DFT results

compound, space group, functional, remark, result
CdZn2Te3, #9, r2SCAN+rVV10 and r2SCAN, -, stiffness coefficient c11 81.1 GPa; stiffness coefficient c12 35.8 GPa; stiffness coefficient c13 29.8 GPa; stiffness coefficient c22 81.8 GPa; stiffness coefficient c23 30.2 GPa; stiffness coefficient c33 85.3 GPa
TaVIrPt, #47, r2SCAN, -, stiffness coefficient c11 363 GPa; stiffness coefficient c12 189 GPa; stiffness coefficient c13 220 GPa; stiffness coefficient c22 485 GPa; stiffness coefficient c23 166 GPa; stiffness coefficient c33 350 GPa
In2WO6, #19, r2SCAN, -, stiffness coefficient c11 200 GPa; stiffness coefficient c12 132 GPa; stiffness coefficient c13 125 GPa; stiffness coefficient c22 266 GPa; stiffness coefficient c23 134 GPa; stiffness coefficient c33 261 GPa
Sr5O(AsO4)3, P63/m, r2SCAN, -, stiffness coefficient c11 114 GPa; stiffness coefficient c12 44.6 GPa; stiffness coefficient c13 51.9 GPa; stiffness coefficient c33 150 GPa; stiffness coefficient c44 30.1 GPa
PuCoC2, #38, r2SCAN, -, stiffness coefficient c11 216 GPa; stiffness coefficient c12 79.6 GPa; stiffness coefficient c13 87.8 GPa; stiffness coefficient c22 387 GPa; stiffness coefficient c23 174 GPa; stiffness coefficient c33 299 GPa
MgFeP, #62, r2SCAN, -, stiffness coefficient c11 178 GPa; stiffness coefficient c12 45.9 GPa; stiffness coefficient c13 34.6 GPa; stiffness coefficient c22 173 GPa; stiffness coefficient c23 68.5 GPa; stiffness coefficient c33 180 GPa
MgIrGa, I212121, r2SCAN, -, stiffness coefficient c11 208 GPa; stiffness coefficient c12 65.7 GPa; stiffness coefficient c13 104 GPa; stiffness coefficient c22 297 GPa; stiffness coefficient c23 110 GPa; stiffness coefficient c33 198 GPa
Zn4Al3, #2, r2SCAN, -, stiffness coefficient c24 22.5 GPa; stiffness coefficient c25 -0.1 GPa; stiffness coefficient c26 -2.3 GPa; stiffness coefficient c34 -28.6 GPa; stiffness coefficient c35 1.2 GPa; stiffness coefficient c36 0.5 GPa
Ba2RuO5, #107, r2SCAN, -, stiffness coefficient c11 107 GPa; stiffness coefficient c12 46.0 GPa; stiffness coefficient c13 31.7 GPa; stiffness coefficient c33 73.4 GPa; stiffness coefficient c44 17.2 GPa; stiffness coefficient c66 21.3 GPa
La2O2(SeO4), #15, r2SCAN, -, stiffness coefficient c46 -3.0 GPa
SbO2F, Pnna, r2SCAN, -, stiffness coefficient c44 37.6 GPa; stiffness coefficient c55 31.5 GPa; stiffness coefficient c66 9.3 GPa
Ti2V, #65, r2SCAN, -, stiffness coefficient c44 62.7 GPa; stiffness coefficient c55 34.5 GPa; stiffness coefficient c66 32.8 GPa
TaNb4C5, #71, r2SCAN, -, stiffness coefficient c11 592 GPa; stiffness coefficient c12 132 GPa; stiffness coefficient c13 228 GPa; stiffness coefficient c22 692 GPa; stiffness coefficient c23 131 GPa; stiffness coefficient c33 593 GPa
Ti4GaCN2, #194, r2SCAN, -, stiffness coefficient c11 417 GPa; stiffness coefficient c12 95.4 GPa; stiffness coefficient c13 118 GPa; stiffness coefficient c33 378 GPa; stiffness coefficient c44 151 GPa
Sc2HfRh3, Cmmm, r2SCAN, -, stiffness coefficient c44 60.0 GPa; stiffness coefficient c55 59.5 GPa; stiffness coefficient c66 7.3 GPa
ZrTiNb4, #10, r2SCAN, -, stiffness coefficient c11 189 GPa; stiffness coefficient c12 122 GPa; stiffness coefficient c13 109 GPa; stiffness coefficient c22 179 GPa; stiffness coefficient c23 107 GPa; stiffness coefficient c33 194 GPa
Ba2TiS4, #11, r2SCAN+rVV10, -, stiffness coefficient c44 18.7 GPa; stiffness coefficient c55 24.1 GPa; stiffness coefficient c66 11.5 GPa; stiffness coefficient c15 -17.5 GPa; stiffness coefficient c25 -2.1 GPa; stiffness coefficient c35 2.8 GPa
LaY4P5, #71, r2SCAN, -, stiffness coefficient c11 161 GPa; stiffness coefficient c12 31.0 GPa; stiffness coefficient c13 66.0 GPa; stiffness coefficient c22 195 GPa; stiffness coefficient c23 31.8 GPa; stiffness coefficient c33 162 GPa
BaBiO(AsO4), #12, r2SCAN, elastically unstable, stiffness coefficient c46 7.0 GPa
La2Cu7Ga3, #10, r2SCAN, -, stiffness coefficient c46 4.4 GPa
Ag6CrF12, #148, r2SCAN, -, stiffness coefficient c11 83.7 GPa; stiffness coefficient c12 57.7 GPa; stiffness coefficient c13 58.8 GPa; stiffness coefficient c33 86.7 GPa; stiffness coefficient c44 10.9 GPa; stiffness coefficient c14 0.1 GPa
MgMn2Si4O12, C2, r2SCAN+U, -, stiffness coefficient c11 235 GPa; stiffness coefficient c12 97.6 GPa; stiffness coefficient c13 82.7 GPa; stiffness coefficient c22 213 GPa; stiffness coefficient c23 81.3 GPa; stiffness coefficient c33 274 GPa
La2NiPtZn4, #38, r2SCAN, -, stiffness coefficient c11 100 GPa; stiffness coefficient c12 92.6 GPa; stiffness coefficient c13 45.9 GPa; stiffness coefficient c22 128 GPa; stiffness coefficient c23 61.9 GPa; stiffness coefficient c33 115 GPa
RbTiI3, #1, r2SCAN+U+rVV10, -, stiffness coefficient c24 0.1 GPa; stiffness coefficient c25 0.1 GPa; stiffness coefficient c26 0.0 GPa; stiffness coefficient c34 -0.2 GPa; stiffness coefficient c35 0.0 GPa; stiffness coefficient c36 -0.1 GPa
TaPt7, C2/m, r2SCAN, -, stiffness coefficient c44 125 GPa; stiffness coefficient c55 76.2 GPa; stiffness coefficient c66 134 GPa; stiffness coefficient c15 -7.1 GPa; stiffness coefficient c25 -0.9 GPa; stiffness coefficient c35 19.1 GPa
Fe3NiAs4, Pm, r2SCAN, -, stiffness coefficient c46 -3.2 GPa
TaSiP, #129, r2SCAN, -, stiffness coefficient c11 335 GPa; stiffness coefficient c12 103 GPa; stiffness coefficient c13 89.2 GPa; stiffness coefficient c33 438 GPa; stiffness coefficient c44 86.8 GPa; stiffness coefficient c66 160 GPa
TaNbGa2, Pmc21, r2SCAN, -, stiffness coefficient c11 287 GPa; stiffness coefficient c12 98.4 GPa; stiffness coefficient c13 150 GPa; stiffness coefficient c22 324 GPa; stiffness coefficient c23 110 GPa; stiffness coefficient c33 261 GPa
La5YIn6, Immm, r2SCAN, -, stiffness coefficient c11 94.1 GPa; stiffness coefficient c12 46.1 GPa; stiffness coefficient c13 15.6 GPa; stiffness coefficient c22 68.0 GPa; stiffness coefficient c23 45.4 GPa; stiffness coefficient c33 97.9 GPa
Pt2IrO6, C2/m, r2SCAN+rVV10, -, stiffness coefficient c44 65.5 GPa; stiffness coefficient c55 92.6 GPa; stiffness coefficient c66 85.5 GPa; stiffness coefficient c15 89.1 GPa; stiffness coefficient c25 39.6 GPa; stiffness coefficient c35 80.6 GPa
Ba2LaFeO5, #14, r2SCAN+U, -, stiffness coefficient c46 -3.9 GPa
Sr2B2S5, #1, r2SCAN+rVV10, -, stiffness coefficient c11 35.1 GPa; stiffness coefficient c12 24.5 GPa; stiffness coefficient c13 28.1 GPa; stiffness coefficient c22 56.9 GPa; stiffness coefficient c23 13.6 GPa; stiffness coefficient c33 66.6 GPa